DFT (PBEsol) gives Ba<sub>4</sub>SbTe<sub>2</sub>Cl [I4/mmm, No. 139] a unit-cell volume of 645.9 Å³, a number of formula units Z of 2 and a volume per atom of 40.37 Å³.

DFT (r2SCAN) gives B2 YZn a unit-cell volume of 45.32 Å³ and a number of atoms in the cell of 2.

EAM (force field) predicts that alpha-TiPt has a unit-cell volume (Z = 2) of 64.88 Å³.

SevenNet-0 (machine-learned potential) predicts that EuPd<sub>2</sub>Sn<sub>2</sub> [P4/nmm, No. 129] has a unit-cell volume (10 atoms) of 234.1 Å³ and a volume per atom of 23.41 Å³.

SOGGA11 predicts that Ag<sub>8</sub>Sn [I4/mmm, No. 139] has a unit-cell volume (Z = 2) of 346.2 Å³ and a volume per atom of 19.23 Å³.

DFT (r2SCAN) predicts that RaBaO<sub>2</sub> [R-3m, No. 166] has a unit-cell volume (hexagonal axes) of 268.7 Å³, a number of formula units Z of 3 and a volume per atom of 22.39 Å³.

r2SCAN+rVV10 predicts that KCuTe<sub>2</sub> [P4/nmm, No. 129] has a unit-cell volume of 229.0 Å³ and a number of atoms in the cell of 8.

MACE-MPA-0+D3(BJ) (machine-learned potential) predicts that Sr<sub>4</sub>AsBiO [I4mm, No. 107] has a unit-cell volume (Z = 2) of 406.8 Å³ and a volume per atom of 29.06 Å³.

EAM (force field) gives Zr3Co2Ag [P4/mmm] a unit-cell volume of 105.3 Å³, a number of atoms in the cell of 6 and a volume per atom of 17.55 Å³.

DFT (r2SCAN) gives LaSc5In3 [P-62m] a unit-cell volume of 441.2 Å³ and a number of atoms in the cell of 18.

DFT (LDA) predicts that HfZr2Cu [P4/mmm] has a unit-cell volume of 74.71 Å³ and a number of formula units Z of 1.

DFT (PBEsol) gives In2Al3As4Sb [R3m] a unit-cell volume (hexagonal axes, 30 atoms) of 785.6 Å³ and a volume per atom of 26.19 Å³.

HISS predicts that Pt<sub>2</sub>Cu<sub>2</sub>Zn [R-3m, No. 166] has a unit-cell volume (hexagonal axes) of 205.3 Å³, a number of formula units Z of 3 and a volume per atom of 13.69 Å³.

PET-OMAD-S (machine-learned potential) gives Ta3NbSi2 [Cmcm] a unit-cell volume of 380.7 Å³, a number of formula units Z of 4 and a volume per atom of 15.86 Å³.

PET-OMat-S (machine-learned potential) gives SmRh2InBi [I4mm] a unit-cell volume of 230.1 Å³ and a number of formula units Z of 2.

PBE+D3(BJ) gives AlB<sub>3</sub>N<sub>4</sub> [Imm2, No. 44] a unit-cell volume (16 atoms) of 164.5 Å³.

DFT (r2SCAN) gives Hf<sub>3</sub>ZrN<sub>2</sub> [Amm2, No. 38] a unit-cell volume of 186.6 Å³ and a number of formula units Z of 2.

DFT (PBE) predicts that LaTiPt2 [Fm-3m] (remark: not the ground state) has a unit-cell volume of 329.6 Å³ and a number of formula units Z of 4.

DFT (PBEsol) predicts that Ru4Ni5Pt [Amm2] has a unit-cell volume (Z = 2) of 242.0 Å³.

PET-OMAD-S (machine-learned potential) predicts that Cd4SSeTe2 [Cmmm] has a unit-cell volume (16 atoms) of 386.8 Å³ and a volume per atom of 24.17 Å³.

DFT (PBEsol) predicts that BaSnCu<sub>2</sub>P<sub>2</sub> [P-3m1, No. 164] has a unit-cell volume of 121.2 Å³, a number of formula units Z of 1 and a volume per atom of 20.20 Å³.

hybrid DFT (HSE06) gives wolframite-type InNbO<sub>4</sub> a unit-cell volume (Z = 2) of 144.1 Å³ and a volume per atom of 12.01 Å³.

r2SCAN+U gives MgNiCo<sub>3</sub>O<sub>8</sub> [R3m, No. 160] a unit-cell volume (hexagonal axes, Z = 3) of 385.7 Å³ and a volume per atom of 9.890 Å³.

DFT (PBE) predicts that cubic K2SnBr6 [Fm-3m] has a unit-cell volume of 1279 Å³, a number of atoms in the cell of 36 and a volume per atom of 35.52 Å³.